Calculated properties

Formula; Space group; Method; Electron DOS effective mass [m_0]; Effective density of states for electrons at T = 300 K [cm⁻³]; Splitting between the lowest CB and the next like-spin CB [eV]; m_h [m_0]; Hole DOS mass m_dh [m_0]; Effective valence band density of states (300 K) [cm⁻³]
Ag3MnF7; Cm; r2SCAN+U; 12; 1.1e+21; 1.48; 4.4; 8.5; 6.2e+20